At the r2SCAN level, B1 magnesium selenide shows an a-axis lattice thermal conductivity at room temperature (r2SCAN, phonon BTE) of 10.68 W/(m K), a lattice thermal conductivity along the b axis at room temperature (BTE, r2SCAN) of 10.68 W/(m K), a phonon thermal conductivity along the c axis at room temperature from r2SCAN Boltzmann transport calculations of 10.68 W/(m K), a mean free path above which phonons carry half of the heat at room temperature (Boltzmann transport, r²SCAN) of 85.6 nm, a direction-averaged phonon thermal conductivity of the isotopically pure crystal at room temperature from the Boltzmann transport equation with r2SCAN of 11.04 W/(m K) and a four-phonon (4ph) share of scattering among the phonons responsible for heat transport at room temperature from the Peierls–Boltzmann equation in r2SCAN of 20.6 %. According to r2SCAN, the (111) surface of AlCuPt₂ (P4/mmm, no. 123) (remark: on (111), C next to Pt, O to Al, Cu and Pt) has a r2SCAN dissociative adsorption energy of CO₂ (adjacent fragments) of -0.32 eV. According to r2SCAN+rVV10, Bi₄InSr (Cmcm, no. 63) has an occupation n_5s per In atom of 1.7, a band center ε_5s − EF of occupied In states of -4.64 eV, an occupation n_5p per In atom of 1.8, an occupation n_6s per Bi atom of 1.8, a band center ε_6s − EF of occupied Bi states of -10.95 eV and an occupation n_6p per Bi atom of 3.3. At the HSE06 level, Zn₂NBr (Pna2₁, no. 33) shows a high-frequency dielectric constant ε∞ of 4.56, a refr. index of 2.13, a double refraction of 0.058, a sub-bandgap reflectance of 0.131 and an electronic polarisability of 9.34 Å³ per formula unit. At the r2SCAN+U level, WScO₄ (Cmmm, no. 65) shows a bulk modulus B0 of 218 GPa. According to r2SCAN, Ga₄ZnPd₃Sr₂ (P4̄m2, no. 115) has an electric field gradient Vzz at Sr of 2.21 ×10²¹ V/m², a strontium electric field gradient (EFG) asymmetry parameter of 0.13, an unsigned quadrupole coupling constant (QCC) of Sr of 16.3 MHz, a highest-frequency Sr NQR line of 2.71 MHz, an electric field gradient Vzz at Zn of 0.93 ×10²¹ V/m² and a zinc electric field gradient (EFG) asymmetry parameter of 0.00. At the TM level, WAs (Cmcm) (+3% biaxial strain in the (001) plane, other dimensions held) shows a mean density of states in a window of roughly ±0.4 eV centred on EF of 0.581 states/eV per atom. At the r2SCAN level, Al₂Rh₄MgSc (P4/mmm, no. 123) shows a temperature coefficient of resistivity at room temperature of 0.38 % per K, a ρ(77 K) of 0.58 μΩ·cm, a ρ_wire (8 nm, 300 K, best of three axes) of 17 μΩ·cm, a current-weighted MFP at room temperature of 47 nm, a Drude scattering time τ at room temperature of 57 fs and an electronic thermal conductivity from the Wiedemann–Franz law at room temperature of 160 W/(m K). At the TM level, Ti₄CN (Cmmm, no. 65) (using the Hf₄CN cell parameters) shows a calculated band gap of 0.0 eV. According to r2SCAN+rVV10 shifted to the HSE06 gap, Al₂CaCl₈ (I4₁/acd, no. 142) has a static refractive index n(0) of 1.63, a high-frequency dielectric constant ε∞ of 2.67, a refractive index at a wavelength of 589 nm of 1.65, a birefringence in the long-wavelength limit of 0.005, a birefringence at 589 nm of 0.005 and a Vd of 49. At the r2SCAN level, SnGa₄Pd₃Sr₂ (P4̄m2, no. 115) shows a volume-specific absorption cross-section σ_abs/V of a small sphere in H₂O (400–700 nm) of 25 μm²/μm³ and a volume-specific absorption cross-section σ_abs/V of a small sphere in H₂O (700–1350 nm) of 5.5 μm²/μm³. At the HSE06 level, GeBi₂S₂Te₂ (Pmm2, no. 25) (at a pressure of 2 GPa) shows a V/N of 29 Å³ per atom. At the BLYP level, Ga₆Au₃Pd (P3m1, no. 156) shows a mean density of states in a window of roughly ±0.2 eV centred on EF of 0.326 states/eV per atom. According to r2SCAN+rVV10 with HSE06 band edges, the Ru(Cd) defect in zinc-blende cadmium telluride (F4̄3m, no. 216) (growth conditions most conducive to defect formation) has a formation energy in the +2 charge state with the Fermi level at the valence band maximum of 1.69 eV, a formation energy in the +1 charge state with the Fermi level at the valence band maximum of 1.94 eV, a formation energy in the 0 charge state with the Fermi level at the valence band maximum of 2.64 eV, a formation energy in the -1 charge state with the Fermi level at the valence band maximum of 3.74 eV and a formation energy in the -2 charge state with the Fermi level at the valence band maximum of 6.11 eV. According to r2SCAN+U, Fe₇Ba₂O₁₈ (P1̄, no. 2) has an electric field gradient Vzz at Ba of -3.41 ×10²¹ V/m², a barium electric field gradient (EFG) asymmetry parameter of 0.51, an unsigned quadrupole coupling constant (QCC) of Ba of 19.5 MHz and a highest-frequency Ba NQR line of 10.2 MHz. According to r2SCAN, Sr8GaGe2 (C2/m) has a 4d-projected local density of states at the Fermi level per eV per strontium atom of 0.35, a 4s-projected local density of states at the Fermi level per eV per gallium atom of 0.024, a 4p-projected local density of states at the Fermi level per eV per gallium atom of 0.28, a 4s-projected local density of states at the Fermi level per eV per germanium atom of 0.014 and a 4p-projected local density of states at the Fermi level per eV per germanium atom of 0.11. At the r2SCAN level, MgCa₃C₆ (Pm, no. 6) (remark: doubtful: the cell and its end members may not have kept one structure) shows an energy relative to the composition-weighted average of Mg₂C₃ and Ca₂C₃ in their Pnnm forms of 16.79 meV per atom. According to r2SCAN, Pt₄Ti₃Sb₄ (I4̄2m, no. 121) has a highest lattice vibrational frequency of 280 cm-1, a maximum longitudinal phonon frequency at the Gamma point of 276 cm-1, a phonon band center of 164 cm-1, a Debye temperature from the first moment of the phonon density of states of 315 K, a maximum phonon gap of 32 cm-1 and a zero-point energy of 30.5 meV per atom. According to r2SCAN+rVV10, Sr2GaAlSe5 (Cmc21) (at 300 K) has a heat-carrier mean free path (median) of 8.6 nm, a median phonon group velocity (heat-carrying modes) of 1.8 km s⁻¹ and a κ-weighted median phonon relaxation time of 5.0 ps. At the PBEsol level, In₂CuPd (Fm3̄m, no. 225) shows a lowest zone-center optical phonon frequency (negative if imaginary) of 87.32 cm-1. According to SevenNet-0 (machine-learned potential), a neutral Ba vacancy (site 2 of 2) in Ba3ZrTi2O9 (Amm2) (30-atom cell, from the pure elements) has an E_form of 8.5 eV. At the CHGNet 0.3.0 (machine-learned potential) level, Mg₅TeSe₄ (Immm, no. 71) (-1% biaxial strain parallel to (100)) shows a V/N of 22 Å³ per atom. At the r2SCAN level, CuAuF4 (I4/mcm) shows an electron spin polarisation at εF of -100 %. According to r2SCAN, UCdBa₂O₆ (Fm3̄m, no. 225) has a highest-frequency O NQR line of 0.368 MHz.